fcc Ir [Fm-3m] by GFN1-xTB (tight binding) => cell volume (4 atoms) 60.99 Å³
InCl2Br [C2/m] by PET-OMAD-S+D3(BJ) (machine-learned potential) => volume of the conventional unit cell 422.1 Å³, number of formula units Z 4, volume per atom 26.38 Å³
gamma-GeTe [Pnma] by rev-vdW-DF2 => cell volume (Z = 4) 216.2 Å³
delafossite LaCuO2 [R-3m] by BEEF-vdW => cell volume V (hexagonal axes) 224.0 Å³, number of formula units Z 3
yttrium tungsten nitride YWN3 [Pm] by DFT (r2SCAN) => conventional cell volume 76.43 Å³, number of atoms in the cell 5, volume per atom 15.29 Å³
indium aluminum titanium oxide InAl2TiO6 [P-31m] by r2SCAN+U => cell volume V (10 atoms) 123.4 Å³
SC16 GaAs by rSCAN => unit cell volume 339.2 Å³, number of atoms in the cell 16
BaTaO3 [Pm-3m] by DFT (r2SCAN) => cell volume 68.50 Å³, number of formula units Z 1
silver iron oxide AgFeO2 [I-42d] by hybrid DFT (HSE06) => cell volume V (Z = 4) 223.9 Å³
Lu2NiZn [Amm2] by SevenNet-l3i5 (machine-learned potential) => cell volume V (8 atoms) 165.2 Å³
indium zirconium telluride InZrTe [P4/nmm] by mBEEF => cell volume V 180.1 Å³, number of formula units Z 2, volume per atom 30.02 Å³
CdAg [Pm-3m] by DFT (r2SCAN) => volume of the unit cell (Z = 1) 37.36 Å³, volume per atom 18.68 Å³
Nb-Pd compound NbPd4 [I4/m] by hybrid DFT (HSE06) => unit-cell volume 151.5 Å³, number of atoms in the cell 10
W-Cu-Al compound W3Cu2Al4 [C2/m] by DFT (r2SCAN) => unit cell volume (Z = 2) 256.7 Å³, volume per atom 14.26 Å³
Zr2InC MAX phase by r2SCAN+D3 => unit cell volume 145.2 Å³, number of formula units Z 2
Si2H2S3 [P-42_1c] by r2SCAN+rVV10 => cell volume V (Z = 4) 512.1 Å³
Y2Se2HI [Pmm2] by PBE+D3(BJ) => unit cell volume (6 atoms) 139.8 Å³, volume per atom 23.30 Å³
hafnium zirconium molybdenum carbide HfZr2MoC4 [Cm] by DFT (PBEsol) => unit-cell volume 200.3 Å³, number of formula units Z 2
CdZnS2 [P3m1] by PBE+D3 => conventional cell volume (4 atoms) 89.83 Å³, volume per atom 22.46 Å³
Heusler LiAg2Sn by DFT (PBEsol) => cell volume (Z = 4) 280.8 Å³
niobium molybdenum silicide NbMo2Si6 [C2/m] by DFT (PBE) => cell volume (18 atoms) 251.7 Å³
manganese vanadium oxide Mn3V2O8 [P4_332] by hybrid DFT (HSE06) => unit-cell volume (52 atoms) 619.3 Å³
C10H12N4O5Se [P1] by HSE06+D3 => volume of the conventional unit cell (Z = 1) 302.1 Å³
BAl4As3Sb2 [R3m] by PET-OMat-S (machine-learned potential) => volume of the unit cell (hexagonal axes) 727.6 Å³, number of formula units Z 3, volume per atom 24.25 Å³